First-principles data

CuI–CuBr alloy (20% CuBr) doped with Li to 10^17.3 cm⁻³ and grown at 270 °C at anion share 1 / VASP (PBEsol with hybrid band edges) / log10 p (cm^-3) 18.96 / log₁₀(compensating charge density/cm⁻³) 17.49
WS2, doped with 10^19.9 cm⁻³ Nb, grown at 900 °C with anion share 0 / VASP (PBEsol with hybrid band edges) / log10 p (cm^-3) 18.79 / acceptor ionization energy 0.186 eV / base-10 logarithm of the equilibrium solubility in cm⁻³ 19.92 / supersaturation Δμ -0.00763 eV